Computed values

VW2Al (P42/mmc) by r²SCAN → cohesive energy 6.19 eV per atom, density of states at the Fermi level 0.39 per eV per atom, Sommerfeld constant without mass enhancement 3.68 mJ/(mol K²), ρ_calc 12.45 g/cc, formation energy with SOC -0.130 eV per atom